Q: What does r2SCAN+rVV10 give for Ca2Y2S5 (Amm2)?
A: The magnetic moment per formula unit is 0.00 μB.

Q: What does r2SCAN meta-GGA give for cubic Co1 Fe1 Ga1 Ge1 (F-43m, cubic)?
A: The magnetic moment per formula unit is 0.00 μB.